{"formula": "kagome SnFe", "xc": "r²SCAN", "total magnetization [μB per formula unit]": 2.39}